First-principles data

## Bi3Sr (Pm-3m, cubic)
r2SCAN+rVV10 results
CIELAB lightness: 89
CIE a*: 2
CIELAB yellow-blue coordinate b*: 2
chroma in the CIE L*a*b* colour space: 2